Simulation summary

HISS predicts that C2H7N3O2 (#2) (at 1 GPa) has a calculated direct gap Eg,dir of 5.632 eV.
r2SCAN meta-GGA gives a (110) slab of WCr8 (#139) (6.1 Å film) a mean nearest-neighbor separation of 2.432 Å, a slab thickness between the outermost nuclei of 4.087 Å and a minimum nearest-neighbour distance of 2.391 Å.
r2SCAN meta-GGA gives the neutral point defect Ba_i in ordered Ba0.0625Sr0.9375 (#123) (32-atom cell, Sr-rich) a formation energy E_f of 1.65 eV.
r2SCAN+U shifted to the HSE06 gap gives MnSc2O4 (Fd-3m) a long-wavelength refractive index of 1.96, a high-frequency relative permittivity of 3.82, an index of refraction n for 589 nm light of 1.99, an Abbe's number of 36, a threshold energy for direct absorption of 1 per micrometer of 5.16 eV and a calculated blueshift of the absorption onset from the bandgap of 0.55 eV.
r2SCAN+rVV10 gives GeTaS3 (#62) a mass per unit volume of 5.05 g/cm3.
r2SCAN+rVV10 with HSE06 band edges predicts that a film of Rb2S(111) on Ba2ZnN2(110) has a valence-band edge of Rb2S above that of Ba2ZnN2 of -1.16 eV and a conduction-band edge of Rb2S above that of Ba2ZnN2 of 0.62 eV.
HSE06+D3(BJ) gives Hf2Ti2SSe7 (#156) (+2% biaxial strain in the (0001) plane) an average volume per atom of 22.4 Å³/atom.
r2SCAN+U gives LaFeO4 (I41/amd) a hole effective density of states (Nv) at 300 K of 2.9e+19 cm^-3, an energy offset ΔE to the next same-spin valence band of 0.59 eV and a ΔE to VB top of opposite spin of 1.05 eV.